{"formula": "AgGa₃As₂Se₂", "sg": "P4̄m2", "case": "valence-band holes", "xc": "HSE06 with spin–orbit coupling", "Seebeck coefficient α for a doping density of 1e+18/cm³ at 900 K [μV/K]": 602, "Seebeck coefficient α for a doping density of 1e+19/cm³ at 900 K [μV/K]": 476, "Seebeck coefficient α for a doping density of 1e+20/cm³ at 900 K [μV/K]": 286, "Seebeck coefficient α for a doping density of 1e+21/cm³ at 900 K [μV/K]": 124}
{"formula": "Zr₂NbSi₂", "sg": "P4/mbm", "xc": "DFT (r2SCAN)", "CIELAB lightness L*": 74, "CIELAB a*": 2, "CIE 1976 b* coordinate": 1, "CIELAB chroma C*": 2}
{"formula": "BaSrMgLaTe4", "sg": "P2/m", "xc": "hybrid DFT (HSE06)", "volume per atom [Å^3/atom]": 35}
{"formula": "La₄RhO₇", "sg": "C2/m", "case": "neutral O vacancy defect (v_O) (site 3 of 4), 36-atom cell", "xc": "DFT (r2SCAN)", "electronic DOS in a window of about ±0.4 eV centered on the Fermi energy [states/eV per atom]": 0.158}
{"formula": "Ca₂VPt₃Si₄", "sg": "P4̄m2", "xc": "DFT (r2SCAN)", "elastic shear modulus [GPa]": 47.3, "Young's modulus [GPa]": 126, "Poisson coefficient": 0.34, "ρ_calc [g/cm³]": 7.86, "bulk modulus B [GPa]": 127, "elastic anisotropy (universal index)": 0.23}
{"formula": "HoAuIn", "sg": "P6̄2m", "xc": "DFT (r2SCAN)", "ħω_ph at 50% of cumulative ρ(77 K) [meV]": 6.8}
{"formula": "Rb2C2O4", "sg": "P21/c", "xc": "DFT (r2SCAN)", "average partial charge on rubidium by Bader partitioning [e]": 0.89, "average partial charge on carbon by Bader partitioning [e]": 1.71, "average partial charge on oxygen by Bader partitioning [e]": -1.30}
{"formula": "Zn₂Si₂SbAs₃", "sg": "C2", "xc": "DFT (r2SCAN)", "single-crystal elastic constant C11 [GPa]": 130, "single-crystal elastic constant C12 [GPa]": 50.1, "single-crystal elastic constant C13 [GPa]": 33.5, "single-crystal elastic constant C22 [GPa]": 113, "single-crystal elastic constant C23 [GPa]": 49.8, "single-crystal elastic constant C33 [GPa]": 129}
{"formula": "C₂H₆ISb", "sg": "Pbca", "xc": "optB88-vdW", "volume per atom [Å^3/atom]": 15}
{"formula": "RbMnSe₂", "sg": "C2/c", "xc": "DFT (r2SCAN)", "magnetic moment per atom [μB per atom]": 0.0}
{"formula": "TeSe₄", "sg": "Cc", "xc": "rev-vdW-DF2", "enthalpy of formation [eV per atom]": 0.1}
{"formula": "β-molybdenum monoboride", "sg": "Cmcm", "xc": "DFT-PBEsol", "lowest optical phonon frequency at Γ (imaginary shown as negative) [cm-1]": 205.2}
{"formula": "La₂Cu₃GaGe₄", "sg": "P4̄m2", "xc": "DFT (r2SCAN)", "Cu–Ge nearest-neighbor distance [Å]": 2.41, "Ga–Ge nearest-neighbor distance [Å]": 2.57, "La–Ge nearest-neighbor distance [Å]": 3.24}
{"formula": "K₃Ca₂USe₆", "sg": "C2/m", "xc": "r²SCAN+rVV10 shifted to the HSE06 gap", "calculated excess of the optical onset over the energy gap [eV]": 0.39, "absorption threshold for vertical transitions at α = 10 μm⁻¹ [eV]": 2.97, "α_dir(589 nm) [per μm]": 0.00, "photovoltaic efficiency limit of a 0.5 μm film from direct optical transitions [%]": 6.2}
{"formula": "AgPb₂IBr₄", "sg": "C2/m", "xc": "r²SCAN+rVV10 shifted to the HSE06 gap", "n at 589 nm along the indicatrix axis 25° from the crystallographic c axis": 2.45, "index of refraction at 48° to the a-axis for a wavelength of 589 nm": 2.68, "nb(589 nm)": 2.69}
{"formula": "Na₂SnGe₂O₆(OH)₂", "sg": "P1̄", "xc": "DFT (r2SCAN)", "distance to the convex hull [meV/atom]": 0.0, "energy of cohesion [eV per atom]": 4.46, "ρ_calc [g/cm³]": 4.15, "formation energy with SOC [eV per atom]": -1.758, "experiment": "density = 4.24 g/cm³ (single crystal, X-ray density)"}
{"formula": "IrAl₈", "sg": "I4/mmm", "case": "-2.25% biaxial strain in the (110) plane", "xc": "DFT-PBEsol", "electronic DOS in a window of about ±0.2 eV centered on the Fermi energy [states/eV per atom]": 0.424, "strain energy [meV/atom]": 10.60, "average in-plane stress (σxx + σyy)/2 (tensile > 0) [GPa]": -5.285}
{"formula": "Ca₂CuGa", "sg": "Fm3̄m", "xc": "PBEsol+D3", "lowest optical phonon frequency at Γ (imaginary shown as negative) [cm-1]": 80.71}
{"formula": "InSeF", "sg": "C2/m", "xc": "r²SCAN with spin–orbit coupling", "relaxation-time-normalized electrical conductivity of the undoped crystal along its most conductive axis at 900 K [×10¹⁸ per Ω m s]": 0.0017, "second-highest principal conductivity over scattering time at 900 K without doping [×10¹⁸ per Ω m s]": 0.0012, "σ/τ (no doping, third principal direction, T = 900 K) [×10¹⁸ per Ω m s]": 0.0010}
{"formula": "Rb₂CrCl₄F₂", "sg": "Fmmm", "xc": "r²SCAN+U+rVV10", "distance to the convex hull [meV/atom]": 75, "ρ_calc [g/cm³]": 3.09}
{"formula": "Y₂NiP₂", "sg": "P6₃/mmc", "xc": "DFT (r2SCAN)", "g(EF) [per eV per atom]": 0.31}
{"formula": "TiV₃Se₈", "sg": "R3̄m", "xc": "r²SCAN with spin–orbit coupling", "magnetocrystalline anisotropy constant [MJ/m³]": -0.18, "MAE [meV per magnetic atom]": -0.094, "spin-only magnetisation [T]": 0.16}
{"formula": "LuY15O24", "sg": "C2", "xc": "DFT (r2SCAN)", "volume per atom [Å^3/atom]": 15}
{"formula": "MoP₄O₁₂", "sg": "C2/c", "xc": "hybrid DFT (HSE06)", "calculated minimum direct band gap [eV]": 2.23}